Computed values

Calculations on Bi on Si's site in amorphous Si2N2O with hybrid DFT (HSE06) (remark: this method missed its lab check in oxides; a learned potential made the glass; only 2 of 6 sites gave a value) yield a 1σ site-to-site variation in the vertical trap level above EV, charge state change 0 to +1 of 0.99 eV.
Calculations on the Ti_W defect in amorphous W25O75 with hybrid DFT (HSE06) (remark: this method missed its lab check; a learned potential made the glass) yield a 1σ site-to-site variation in the vertical trap level above EV, charge state change -1 to -2 of 0.51 eV.
Calculations on electrons trapped by the film itself in amorphous As40Se60 with hybrid DFT (HSE06) (remark: this method missed its lab check; a learned potential made the glass) yield a 1σ site-to-site variation in the vertical trap level above EV, charge state change -1 to -2 of 0.19 eV.
With hybrid DFT (HSE06), we obtain for the N_i defect in amorphous Al50N50 (remark: this method missed its lab check in oxides; a learned potential made the glass; only 2 of 6 sites gave a value) a 1σ site-to-site variation in the vertical trap level above EV, charge state change 0 to +1 of 0.06 eV.
Calculations on the Ag_i defect in amorphous Al40O60 with hybrid DFT (HSE06) (remark: this method missed its lab check; a learned potential made the glass; often inside a band) yield a 1σ site-to-site variation in the vertical trap level above EV, charge state change 0 to -1 of 0.29 eV.
With hybrid DFT (HSE06), we obtain for the V_O defect in amorphous Y40O60 (remark: this method missed its lab check; a learned potential made the glass) a 1σ site-to-site variation in the vertical trap level above EV, charge state change +1 to +2 of 0.42 eV.
With hybrid DFT (HSE06), we obtain for the Nb_Hf defect in amorphous Hf16.67Si16.67O66.67 (remark: this method missed its lab check; a learned potential made the glass) a 1σ site-to-site variation in the vertical trap level above EV, charge state change +1 to 0 of 0.35 eV, a 1σ site-to-site variation in the vertical trap level above EV, charge state change 0 to +1 of 0.28 eV and a 1σ site-to-site variation in the vertical trap level above EV, charge state change -1 to 0 of 0.32 eV.
With hybrid DFT (HSE06), we obtain for the B_i defect in amorphous Si42.86N57.14 (remark: this method missed its lab check in oxides; a learned potential made the glass) a 1σ site-to-site variation in the vertical trap level above EV, charge state change +2 to +1 of 0.75 eV.
With hybrid DFT (HSE06), we obtain for the N_O defect in amorphous Te33.33O66.67 (remark: this method missed its lab check; a learned potential made the glass) a 1σ site-to-site variation in the vertical trap level above EV, charge state change 0 to -1 of 0.18 eV and a 1σ site-to-site variation in the vertical trap level above EV, charge state change -1 to 0 of 0.22 eV.
Calculations on the C_O defect in amorphous Ta28.57O71.43 with hybrid DFT (HSE06) (remark: this method missed its lab check; a learned potential made the glass) yield a 1σ site-to-site variation in the vertical trap level above EV, charge state change +1 to +2 of 0.31 eV, a 1σ site-to-site variation in the vertical trap level above EV, charge state change +1 to 0 of 0.29 eV, a 1σ site-to-site variation in the vertical trap level above EV, charge state change 0 to +1 of 0.74 eV, a 1σ site-to-site variation in the vertical trap level above EV, charge state change -1 to 0 of 0.54 eV, a 1σ site-to-site variation in the vertical trap level above EV, charge state change -1 to -2 of 0.21 eV and a 1σ site-to-site variation in the vertical trap level above EV, charge state change -2 to -1 of 0.44 eV.
With hybrid DFT (HSE06), we obtain for the C_Si defect in amorphous La18.18Si18.18O63.64 (remark: this method missed its lab check; a learned potential made the glass; only 2 of 6 sites gave a value) a 1σ site-to-site variation in the vertical trap level above EV, charge state change +1 to 0 of 0.45 eV.
With hybrid DFT (HSE06), we obtain for the Ag_Al defect in amorphous Zr18.18Al18.18O63.64 (remark: this method missed its lab check; a learned potential made the glass; only 3 of 6 sites gave a value) a 1σ site-to-site variation in the vertical trap level above EV, charge state change 0 to +1 of 0.23 eV.
Calculations on Sr on Zr's site in amorphous ZrO2 with hybrid DFT (HSE06) (remark: this method missed its lab check; a learned potential made the glass; only 3 of 6 sites gave a value) yield a 1σ site-to-site variation in the vertical trap level above EV, charge state change -1 to -2 of 0.22 eV.
Calculations on the V_O defect in amorphous Mg14.29Al28.57O57.14 with hybrid DFT (HSE06) (remark: this method missed its lab check; a learned potential made the glass; only 3 of 6 sites gave a value; often inside a band) yield a 1σ site-to-site variation in the vertical trap level above EV, charge state change -1 to -2 of 0.25 eV.
Calculations on interstitial O in amorphous SnO2 with hybrid DFT (HSE06) (remark: this method missed its lab check; a learned potential made the glass; only 3 of 6 sites gave a value; often inside a band) yield a 1σ site-to-site variation in the vertical trap level above EV, charge state change +1 to 0 of 0.36 eV.
Calculations on holes trapped by the film itself in amorphous Al2SiO5 with hybrid DFT (HSE06) (remark: this method missed its lab check; a learned potential made the glass; HSE06 spreads holes too much in silica) yield a 1σ site-to-site variation in the vertical trap level above EV, charge state change +1 to 0 of 0.58 eV.
With hybrid DFT (HSE06), we obtain for In on Sr's site in amorphous SrTiO3 (remark: this method missed its lab check; a learned potential made the glass) a 1σ site-to-site variation in the vertical trap level above EV, charge state change 0 to +1 of 0.35 eV, a 1σ site-to-site variation in the vertical trap level above EV, charge state change 0 to -1 of 0.30 eV and a 1σ site-to-site variation in the vertical trap level above EV, charge state change -1 to 0 of 0.42 eV.
With hybrid DFT (HSE06), we obtain for the Si_Al defect in amorphous Al42.86O42.86N14.29 (remark: this method missed its lab check in oxides; a learned potential made the glass) a 1σ site-to-site variation in the vertical trap level above EV, charge state change 0 to +1 of 0.48 eV and a 1σ site-to-site variation in the vertical trap level above EV, charge state change -1 to 0 of 0.68 eV.
With hybrid DFT (HSE06), we obtain for the C_i defect in amorphous In40O60 (remark: this method missed its lab check; a learned potential made the glass; only 2 of 5 sites gave a value) a 1σ site-to-site variation in the vertical trap level above EV, charge state change +2 to +3 of 0.09 eV and a 1σ site-to-site variation in the vertical trap level above EV, charge state change -2 to -1 of 0.08 eV.